Simulation summary

When a $\mathrm{Na_{i}}$ center in In$_7$Te$_{10}$ (space group No. 155) is calculated with r2SCAN+rVV10, against HSE06's band edges, the depth of the donor charge transition level from the CBM is 0.31 eV, the acceptor level above the VBM is 1.41 eV and the depth of the defect's deepest level from the nearer band edge is 0.31 eV.

When a $\mathrm{Cu_{i}}$ center in lead(IV) sulfide (space group No. 140) is calculated with r2SCAN, against HSE06's band edges, the depth of the donor charge transition level from the CBM is 0.15 eV, the acceptor level above the VBM is 0.38 eV and the depth of the defect's deepest level from the nearer band edge is 0.15 eV.

We ran r2SCAN, against HSE06's band edges on a $\mathrm{As_{Mo}}$ center in ordered Ba$_{1.75}$Sr$_{1.25}$MoN$_4$ (space group No. 4) and found that its depth of the donor charge transition level from the CBM is 1.81 eV, its acceptor level above the VBM is 1.25 eV and its depth of the defect's deepest level from the nearer band edge is 1.25 eV.

When interstitial F in MgIn2N2 (space group R-3m) is calculated with a hydrogen-like model (on r2SCAN's band mass) (remark: a hydrogen-like estimate), the depth of the donor charge transition level from the CBM is 0.00 eV and the depth of the defect's deepest level from the nearer band edge is 0.00 eV.